Calculated properties

Ta3Ru (space group Pm-3n) by MACE-MPA-0 (machine-learned potential) → unit cell volume (Z = 2) 134.1 Å³, volume per atom 16.76 Å³
ZrTi4Mn (space group C2/m) by DFT (PBEsol) → unit cell volume (12 atoms) 195.1 Å³
Hg2Sn4TeSSe4 (space group Cmmm) by PET-MAD-S 1.6 (machine-learned potential) → unit cell volume (24 atoms) 634.7 Å³
InGaAlSb3 (space group P3m1) by DFT (PBE) → unit cell volume (Z = 1) 195.9 Å³
rock-salt lutetium monosulfide by r²SCAN+D3(BJ) → unit cell volume 151.1 Å³, number of formula units Z 4, volume per atom 18.88 Å³
In3GaSe3S (space group P3m1) by PET-OMat-S+D3(BJ) (machine-learned potential) → unit cell volume 217.9 Å³, number of formula units Z 1
Li2CrZr2S6 (space group C2/m) by DFT (r2SCAN) → unit cell volume 412.9 Å³, number of atoms in the cell 22, volume per atom 18.77 Å³
chernovite (yttrium orthoarsenate) by DFT (r2SCAN) → unit cell volume (Z = 4) 314.4 Å³
ZrNi4Ge2 (space group P42/mnm) by DFT (LDA) → unit cell volume 176.7 Å³, number of formula units Z 2
Ni15VSi8O32 (space group R-3m) by r²SCAN+U → unit cell volume (hexagonal axes) 1578 Å³, number of formula units Z 3, volume per atom 9.390 Å³
KSrHgAs (space group F-43m) by DFT (PBEsol) → unit cell volume (Z = 4) 457.2 Å³
CaAl2PbO6 (space group P4/mmm) by DFT (PBE) → unit cell volume 109.1 Å³, number of atoms in the cell 10, volume per atom 10.91 Å³
YCuZnAs2 (space group P3m1) by DFT (r2SCAN) → unit cell volume (5 atoms) 97.40 Å³
In3Ga3Al2N8 (space group R3m) by DFT (r2SCAN) → unit cell volume (hexagonal axes) 607.5 Å³, number of atoms in the cell 48
Na4SnO4 (space group P-1) by DFT (r2SCAN) → unit cell volume (Z = 2) 267.1 Å³
In3GaN4 (space group Cm) by DFT (PBE) → unit cell volume (16 atoms) 238.9 Å³, volume per atom 14.93 Å³
Na2LiRhH6 (space group P-3m1) by PET-OMat-S (machine-learned potential) → unit cell volume (Z = 1) 116.8 Å³
Mg3ZnSe4 (space group Cm) by DFT (r2SCAN) → unit cell volume 405.2 Å³, number of formula units Z 2
NaBaCoC2 (space group P3m1) by DFT (r2SCAN) → unit cell volume (5 atoms) 103.7 Å³, volume per atom 20.74 Å³
CuZnTe2 (space group Pmc21) by SevenNet-l3i5 (machine-learned potential) → unit cell volume 219.3 Å³, number of formula units Z 2
LiGaSe2 (space group P-4m2) by hybrid DFT (HSE06) → unit cell volume 92.44 Å³, number of formula units Z 1
CoIrGe2 (space group Pmn21) by DFT (r2SCAN) → unit cell volume 115.4 Å³, number of atoms in the cell 8, volume per atom 14.42 Å³
Zr4VN5 (space group R-3m) by PET-OMAD-S (machine-learned potential) → unit cell volume (hexagonal axes) 333.0 Å³, number of atoms in the cell 30, volume per atom 11.10 Å³
MgSn4Te5 (space group I4/m) by DFT (r2SCAN) → unit cell volume 626.2 Å³, number of atoms in the cell 20
CaMg2 (space group P63/mmc) by revPBE → unit cell volume (Z = 4) 350.4 Å³
SrMgS4 (space group I222) by MACE-MPA-0 (machine-learned potential) → unit cell volume (12 atoms) 272.5 Å³
HfZr2GeS8 (space group Pmm2) by DFT (PBEsol) → unit cell volume (12 atoms) 233.4 Å³
rubidium trifluorozincate (space group P63/mmc) by DFT (r2SCAN) → unit cell volume (Z = 2) 160.8 Å³
Pd3AgSe (space group Pa-3) by DFT (r2SCAN) → unit cell volume 657.6 Å³, number of formula units Z 8
La2AlCl (space group R-3m) by r²SCAN+rVV10 → unit cell volume (hexagonal axes, Z = 3) 346.9 Å³, volume per atom 28.91 Å³
Fe9ZnCd2 (space group Cmmm) by DFT (PBEsol) (remark: doubtful) → unit cell volume 288.0 Å³, number of atoms in the cell 24, volume per atom 12.00 Å³
zinc selenogallate (space group Fmm2) by PBE+D3(BJ) → unit cell volume 674.7 Å³, number of formula units Z 4